First-principles data

TaNi12Ge3 (P4/mmm); r2SCAN; mean Bader basin volume (Ta) 12.1 Å³; mean Bader basin volume (Ni) 10.9 Å³; mean Bader basin volume (Ge) 12.6 Å³
thiospinel CoRh2S4; r2SCAN; mean Bader basin volume (Co) 13.4 Å³; mean Bader basin volume (Rh) 13.6 Å³; mean Bader basin volume (S) 19.4 Å³
C18H15NO3 (#2); r2SCAN+rVV10; mean Bader basin volume (C) 8.8 Å³; mean Bader basin volume (H) 6.7 Å³; mean Bader basin volume (O) 16.6 Å³; mean Bader basin volume (N) 17.4 Å³
InIrPtSc (#119); r2SCAN; mean Bader basin volume (Sc) 9.6 Å³; mean Bader basin volume (Ir) 21.7 Å³; mean Bader basin volume (Pt) 21.3 Å³; mean Bader basin volume (In) 15.0 Å³
CoMnRuV (#216); r2SCAN; mean Bader basin volume (V) 9.6 Å³; mean Bader basin volume (Mn) 10.6 Å³; mean Bader basin volume (Co) 13.0 Å³; mean Bader basin volume (Ru) 17.9 Å³
L12 Tl3Tm; r2SCAN; mean Bader basin volume (Tm) 18.2 Å³; mean Bader basin volume (Tl) 28.4 Å³
Pd6Ag2Ge (P-62m); r2SCAN; mean Bader basin volume (Pd) 16.1 Å³; mean Bader basin volume (Ag) 15.5 Å³; mean Bader basin volume (Ge) 11.8 Å³
KNaWBr6 (P-31c); r2SCAN+U+rVV10; mean Bader basin volume (K) 21.8 Å³; mean Bader basin volume (Na) 9.6 Å³; mean Bader basin volume (W) 14.5 Å³; mean Bader basin volume (Br) 40.8 Å³
Ru5SiTa2 (#55); r2SCAN; mean Bader basin volume (Ta) 12.0 Å³; mean Bader basin volume (Ru) 15.8 Å³; mean Bader basin volume (Si) 11.3 Å³
NbVW4Mo2 (P-4m2); r2SCAN; mean Bader basin volume (Nb) 13.4 Å³; mean Bader basin volume (V) 10.5 Å³; mean Bader basin volume (W) 17.5 Å³; mean Bader basin volume (Mo) 15.9 Å³
TiNb2B4 (Immm); r2SCAN; mean Bader basin volume (Ti) 8.5 Å³; mean Bader basin volume (Nb) 12.9 Å³; mean Bader basin volume (B) 9.3 Å³
AsCl6CuRb (#5); r2SCAN+U+rVV10; mean Bader basin volume (Rb) 28.9 Å³; mean Bader basin volume (Cu) 10.9 Å³; mean Bader basin volume (As) 14.4 Å³; mean Bader basin volume (Cl) 31.4 Å³
BiCl6K2Rb (#146); r2SCAN+rVV10; mean Bader basin volume (Rb) 28.0 Å³; mean Bader basin volume (K) 21.6 Å³; mean Bader basin volume (Bi) 20.6 Å³; mean Bader basin volume (Cl) 37.3 Å³
Hf3NbPd2 (#123); r2SCAN; mean Bader basin volume (Hf) 15.6 Å³; mean Bader basin volume (Nb) 21.0 Å³; mean Bader basin volume (Pd) 22.1 Å³
CaLa2Zn9 (#166); r2SCAN; mean Bader basin volume (Ca) 14.8 Å³; mean Bader basin volume (La) 23.2 Å³; mean Bader basin volume (Zn) 18.8 Å³
Cd2LuO6Sb (#146); r2SCAN; mean Bader basin volume (Lu) 11.6 Å³; mean Bader basin volume (Cd) 14.9 Å³; mean Bader basin volume (Sb) 8.9 Å³; mean Bader basin volume (O) 13.1 Å³
NaEuS2 (R-3m); r2SCAN; mean Bader basin volume (Na) 9.6 Å³; mean Bader basin volume (Eu) 17.8 Å³; mean Bader basin volume (S) 34.0 Å³
Ca2Ga4Ir5 (#69); r2SCAN; mean Bader basin volume (Ca) 13.8 Å³; mean Bader basin volume (Ir) 23.6 Å³; mean Bader basin volume (Ga) 13.9 Å³
C9H7FO4 (#2); r2SCAN+rVV10; mean Bader basin volume (C) 8.8 Å³; mean Bader basin volume (H) 5.2 Å³; mean Bader basin volume (O) 16.4 Å³; mean Bader basin volume (F) 14.3 Å³
PdRh2Y2 (#127); r2SCAN; mean Bader basin volume (Y) 14.7 Å³; mean Bader basin volume (Rh) 22.5 Å³; mean Bader basin volume (Pd) 23.8 Å³
Br2I3Rb5 (#12); r2SCAN+rVV10; mean Bader basin volume (Rb) 30.4 Å³; mean Bader basin volume (I) 62.9 Å³; mean Bader basin volume (Br) 50.7 Å³
AlB2-type B2Tb; r2SCAN; mean Bader basin volume (Tb) 14.8 Å³; mean Bader basin volume (B) 11.0 Å³
Cs5N2I4 (P2/m); r2SCAN+rVV10; mean Bader basin volume (Cs) 39.5 Å³; mean Bader basin volume (N) 19.5 Å³; mean Bader basin volume (I) 55.9 Å³
Mo6Nb5Ta (#71); r2SCAN; mean Bader basin volume (Ta) 15.9 Å³; mean Bader basin volume (Nb) 15.0 Å³; mean Bader basin volume (Mo) 18.2 Å³
As4HfScY2 (#10); r2SCAN; mean Bader basin volume (Y) 15.3 Å³; mean Bader basin volume (Sc) 11.2 Å³; mean Bader basin volume (Hf) 14.5 Å³; mean Bader basin volume (As) 30.2 Å³
Sr2AmSbO6 (P21/c); r2SCAN; mean Bader basin volume (Sr) 16.8 Å³; mean Bader basin volume (Am) 17.2 Å³; mean Bader basin volume (Sb) 9.0 Å³; mean Bader basin volume (O) 14.5 Å³
NiO3V (#2); r2SCAN+U; mean Bader basin volume (Ni) 8.6 Å³; mean Bader basin volume (V) 6.9 Å³; mean Bader basin volume (O) 11.2 Å³
Sr2GaSn6 (Amm2); r2SCAN; mean Bader basin volume (Sr) 20.9 Å³; mean Bader basin volume (Ga) 21.6 Å³; mean Bader basin volume (Sn) 34.0 Å³
Ag3Al2Y (#65); r2SCAN; mean Bader basin volume (Y) 17.0 Å³; mean Bader basin volume (Ag) 22.7 Å³; mean Bader basin volume (Al) 14.4 Å³
DySe2Tl (#166); r2SCAN+rVV10; mean Bader basin volume (Tl) 30.3 Å³; mean Bader basin volume (Dy) 16.5 Å³; mean Bader basin volume (Se) 33.3 Å³
La6PSe3S2 (C2/m); r2SCAN+rVV10; mean Bader basin volume (La) 23.0 Å³; mean Bader basin volume (P) 31.2 Å³; mean Bader basin volume (Se) 32.9 Å³; mean Bader basin volume (S) 28.4 Å³
PtGeTe4 (C2/m); r2SCAN+rVV10; mean Bader basin volume (Pt) 21.0 Å³; mean Bader basin volume (Ge) 17.8 Å³; mean Bader basin volume (Te) 29.4 Å³